Simulation summary

Crystal	Space group	Functional	Remark	Result
MnGa₂	P4/mmm	DFT (r2SCAN)	-	ratio of the second-greatest to the greatest of the three principal plasma energies 1; share of sunlight that a flat surface absorbs 52 %; transmittance of daylight through a film 10 nm thick 29 %; plasmonic quality −ε1/ε2 at 633 nm 0.00; reflectance at 633 nm 40 %; contrast of the reflectance between polarisations at 633 nm 1 points
CrB-type VB	-	DFT (r2SCAN)	-	ratio of the second-greatest to the greatest of the three principal plasma energies 0.99; share of sunlight that a flat surface absorbs 43 %; transmittance of daylight through a film 10 nm thick 25.9 %; plasmonic quality −ε1/ε2 at 555 nm 0.00; reflectance at 555 nm 48 %; contrast of the reflectance between polarisations at 555 nm 14 points
Cr₃AlB₄	Pmmm	DFT (r2SCAN)	only rough, in a semimetal	ratio of the second-greatest to the greatest of the three principal plasma energies 0.90
FePd8	I4/mmm	DFT (r2SCAN)	-	ratio of the second-greatest to the greatest of the three principal plasma energies 1; share of sunlight that a flat surface absorbs 27 %; transmittance of daylight through a film 10 nm thick 20 %; plasmonic quality −ε1/ε2 at 633 nm 0.80; reflectance at 633 nm 73 %; contrast of the reflectance between polarisations at 633 nm 1 points
Ti₅MnSb₂	I4/mcm	DFT (r2SCAN)	-	ratio of the second-greatest to the greatest of the three principal plasma energies 0.53; share of sunlight that a flat surface absorbs 46 %; transmittance of daylight through a film 10 nm thick 24 %; plasmonic quality −ε1/ε2 at 633 nm 0.00; reflectance at 633 nm 53 %; contrast of the reflectance between polarisations at 633 nm 2 points
LiSc₂Cu	F4̄3m	DFT (r2SCAN)	-	ratio of the second-greatest to the greatest of the three principal plasma energies 1; share of sunlight that a flat surface absorbs 36 %; transmittance of daylight through a film 10 nm thick 31 %; plasmonic quality −ε1/ε2 at 633 nm 0.87; reflectance at 633 nm 72 %; contrast of the reflectance between polarisations at 633 nm 0 points
HgSbP	P3m1	DFT (r2SCAN)	-	ratio of the second-greatest to the greatest of the three principal plasma energies 0.83; share of sunlight that a flat surface absorbs 41 %; plasmonic quality −ε1/ε2 at 1064 nm 0.08; reflectance at 1064 nm 53 %; contrast of the reflectance between polarisations at 1064 nm 17 points
CdZnGa2	P42/mnm	DFT (r2SCAN)	-	ratio of the second-greatest to the greatest of the three principal plasma energies 0.78; share of sunlight that a flat surface absorbs 22 %; transmittance of daylight through a film 10 nm thick 11 %; plasmonic quality −ε1/ε2 at 532 nm 0.95; reflectance at 532 nm 77 %; contrast of the reflectance between polarisations at 532 nm 4 points
Nb₃MoSe₂S₆	Imm2	DFT (r2SCAN)	-	ratio of the second-greatest to the greatest of the three principal plasma energies 0.86; share of sunlight that a flat surface absorbs 66 %; transmittance of daylight through a film 10 nm thick 47 %; plasmonic quality −ε1/ε2 at 633 nm 0.00; reflectance at 633 nm 31 %; contrast of the reflectance between polarisations at 633 nm 11 points